Computed values

Q: What does r²SCAN give for a fluorite-type platinum dialuminide(111) slab?
A: The E$_{vac}$ − E$_{F}$ is 4.19 eV.

Q: What does r²SCAN give for Cu$_{3}$IrY$_{4}$ [Pmm2, orthorhombic]?
A: The width of the hyperbolic region is 0.00 eV and the absorptive part ε$_{2}$ of the interband dielectric function averaged from 800 to 2500 nm is 40.

Q: What does r²SCAN give for Ge$_{2}$SnSr$_{2}$ [P4/mbm, tetragonal]?
A: The real relative permittivity (n² − k²) at 633 nm is -0.33 and the imaginary part of the dielectric constant at a wavelength of 633 nm is 20.

Task: estimate the HSE result for vanadium at the Al position in amorphous lanthanum-aluminum-oxygen (20 at.% La, 20 at.% Al and 60 at.% O) (remark: this method missed its lab check; a learned potential made the glass; only 3 of 6 sites gave a value; often inside a band).
Answer: trap level σ over sites (vertical transition 0 → -1, energies from E$_{v}$) 0.13 eV

Q: What does r²SCAN give for eta-carbide CFe$_{2}$W$_{4}$?
A: The density of states at the Fermi level is 0.55 per eV per atom.

Q: What does r²SCAN give for a P$_{2}$SrZn$_{2}$(10-11) slab [P-3m1, trigonal] (top layer Zn, then P)?
A: The half the trace of the surface stress tensor (tensile positive) is 0.4 N/m.

Task: estimate the GW (G0W0@r2SCAN) result for ZnTiO3 [R-3c].
Answer: computed smallest direct gap 4.20 eV, spectral weight of the quasiparticle peak at the VBM 0.74, quasiparticle renormalization factor Z at the CBM 0.73, computed band gap in the presence of spin-orbit coupling 4.14 eV and computed minimum vertical band gap in the presence of SOC 4.20 eV
Measurements on ZnTiO3 (R-3) find a band gap of 3.1 eV and a band gap of 3.06 eV.

Task: estimate the r2SCAN with HSE06's shift result for a-Zn$_{0.57}$In$_{0.29}$Mg$_{0.08}$Ga$_{0.06}$O$_{x}$ (remark: a learned potential made the glass).
Answer: index of refraction (n) for 633 nm light 2.092

Q: What does r2SCAN+rVV10 give for AgVO$_{3}$·H$_{2}$O [Pnma, orthorhombic]?
A: The second-order elastic constant C$_{11}$ is 27.0 GPa, the second-order elastic constant C$_{12}$ is 30.2 GPa, the second-order elastic constant C$_{13}$ is 11.2 GPa, the second-order elastic constant C$_{22}$ is 122 GPa, the second-order elastic constant C$_{23}$ is 20.2 GPa and the second-order elastic constant C$_{33}$ is 47.9 GPa.

Task: estimate the HSE result for H interstitial migration in zinc blende boron monoarsenide (singly negative) (remark: this method missed its lab check).
Answer: migration energy for three-dimensional diffusion 1.09 eV

Q: What does HSE06 with spin–orbit coupling give for holes in HfSiSe [P4/nmm]?
A: The S (900 K, doping 1e+20 cm⁻³) is -2 μV K⁻¹ and the S (900 K, doping 1e+21 cm⁻³) is 10 μV K⁻¹.

Q: What does PET-MAD-S 1.6 (machine-learned potential) give for Ga$_{3}$AlPBi$_{3}$ [Pmm2]?
A: The G$_{Hill}$ is 29.34 GPa, the VRH Young's modulus is 73.04 GPa, the maximum zone-centre vibrational frequency of the computational cell is 338.5 cm-1, the VRH Poisson's ratio is 0.245, the isotropic aggregate V$_{P}$ is 3.663 km/s and the speed of sound (shear waves, polycrystal) is 2.130 km/s.

Q: What does r²SCAN give for TiIn3 [I4/mmm]?
A: The shear modulus is 46.8 GPa, the modulus of elasticity in tension is 118 GPa, the Poisson's ratio is 0.26, the ρ is 7.75 g/cm3, the bulk modulus is 82.7 GPa and the universal elastic anisotropy index is 0.42.

Task: estimate the r²SCAN result for O$_{5}$Se$_{2}$Y$_{2}$Zr$_{2}$ [I4/mmm, tetragonal].
Answer: valence-band hole effective mass within the ab plane 0.48 m_0

Q: What does vdW-DF-C09 give for NaIH6 [R-3m]?
A: The frequency of the lowest Γ-point optical mode (negative values denote imaginary frequencies) is -150.9 cm-1.

Q: What does r²SCAN give for Co$_{5}$La$_{2}$Si$_{4}$ [Fmmm, orthorhombic]?
A: The second-order elastic constant C$_{11}$ is 219 GPa, the second-order elastic constant C$_{12}$ is 73.7 GPa, the second-order elastic constant C$_{13}$ is 103 GPa, the second-order elastic constant C$_{22}$ is 166 GPa, the second-order elastic constant C$_{23}$ is 105 GPa and the second-order elastic constant C$_{33}$ is 195 GPa.